First-principles data

Calculations on Si3GeCSn in P1 with PET-OMat-S (machine-learned potential) yield a unit-cell volume (12 atoms) of 229.1 Å³ and a volume per atom of 19.09 Å³. With PBE, we obtain for AlYO in P4/nmm a cell volume V of 118.1 Å³ and a number of formula units Z of 2. With HSE06, we obtain for Bi2Sc4SeS in I-4m2 a volume of the conventional unit cell of 368.8 Å³ and a number of formula units Z of 2. Calculations on AlIn3P4 in P-43m with PET-OMat-S (machine-learned potential) yield a cell volume of 198.8 Å³ and a number of atoms in the cell of 8. Calculations on AuGa3Ag12 in Fmm2 with PET-MAD-S 1.6 (machine-learned potential) yield a unit-cell volume (64 atoms) of 1091 Å³. Calculations on NbScSr2O6 in P4/mcc with HSE06 yield a cell volume V (Z = 2) of 262.0 Å³ and a volume per atom of 13.10 Å³. Calculations on TlRbBr3 in P4/mmm with r2SCAN+rVV10 yield a unit cell volume (10 atoms) of 341.4 Å³ and a volume per atom of 34.14 Å³. Calculations on Na2AlF5 in Cmcm with r²SCAN yield a volume of the conventional unit cell (Z = 4) of 432.0 Å³. Calculations on Heusler InCu2Sc with PET-OMat-S (machine-learned potential) yield a unit cell volume of 263.2 Å³ and a number of formula units Z of 4. With MS-PBEl, we obtain for NiPdZrSi2 in I-4m2 a conventional cell volume of 146.8 Å³ and a number of atoms in the cell of 10. Calculations on SnZnBaSe4 in Ama2 with r²SCAN yield a unit-cell volume of 3431 Å³ and a number of formula units Z of 16. With PET-OMat-S (machine-learned potential), we obtain for AuSrGe in P-6m2 a cell volume of 77.57 Å³ and a number of atoms in the cell of 3. Calculations on Zn2Cu4SiGeSe5S3 in P1 with PBEsol yield a volume of the conventional unit cell of 316.4 Å³ and a number of formula units Z of 1. Calculations on dhcp cobalt with EAM (force field) yield a volume of the conventional unit cell of 44.93 Å³, a number of atoms in the cell of 4 and a volume per atom of 11.23 Å³. With PET-OMat-S (machine-learned potential), we obtain for hcp Hf in P63/mmc a volume of the unit cell (2 atoms) of 44.80 Å³. Calculations on AlAgSc2 in Fm-3m with PBE yield a cell volume V (Z = 4) of 323.4 Å³ and a volume per atom of 20.21 Å³.